Computed values

Calculations on TiCoIr$_6$ (P4/mmm) with r²SCAN yield a volume of the conventional unit cell (8 atoms) of 111.6 Å³.